compound; space group; system; functional; average volume per atom [Å^3/atom]
tetragonal CaHgGe; P4/nmm, No. 129; -; DFT-PBEsol; 23
HfCrGe; Pnma; -; DFT (r2SCAN); 17
tetragonal Li₅AuO₂Te; P4/mmm, No. 123; -; DFT (r2SCAN); 15
trigonal ZrTiAs₂; P3̄m1, No. 164; -; DFT (r2SCAN); 19
YZrO2N; P63cm; -; DFT (r2SCAN); 14
monoclinic Ag₃CoF₆; P2₁/c, No. 14; -; r²SCAN+U; 14
cubic Pb₂HfTiO₆; Fm3̄m, No. 225; -; MACE-MPA-0+D3(BJ) (machine-learned potential); 13
Ir2Te5; Pnnm; -; r²SCAN+rVV10; 25
orthorhombic Al₂TiO₅; Pnma, No. 62; -; DFT (r2SCAN); 10
tetragonal TiSiO₄; I4̄m2, No. 119; -; DFT-PBEsol; 10
monoclinic Co₄Cu₅Ni; P2/m, No. 10; -; EAM (force field); 11
Sc3Zr4N8; C2/m; -; r²SCANh; 12
Mn2HfZr2S8; C2/m; -; DFT (r2SCAN); 22
tetragonal Nb₃MoMn₂; P4/mmm, No. 123; -; DFT (r2SCAN); 16
hexagonal Ca₃Ag₃As₂Sb; P6̄2m, No. 189; -; MACE-MPA-0 (machine-learned potential); 23
monoclinic TlAgAuS₂; P2/c, No. 13; -; DFT (r2SCAN); 24
tetragonal Ca₂SnBiN; P4/mmm, No. 123; -; DFT (r2SCAN); 23
monoclinic Pb₂Sn₂HgS₅; Cm, No. 8; Cm atomic arrangement with 38% mixed pairs; DFT (r2SCAN); 26
defect chalcopyrite HgGa2Se4; I-4; -; DFT-PBEsol; 25
tetragonal Hf₂Ge; I4/mcm, No. 140; -; hybrid DFT (HSE06); 19
Ti₃Al₀.₇₅In₀.₂₅C; Pm3̄m, No. 221; configurationally random alloy; DFT (r2SCAN); 15
tetragonal AgMg₂GaTe₄; I4̄2m, No. 121; -; r²SCAN+rVV10; 32
TlGaPBi; Cc; -; DFT (r2SCAN); 29
cubic Zr₃InN; Pm3̄m, No. 221; ε_[001] = -2%, uniaxial; DFT (r2SCAN); 18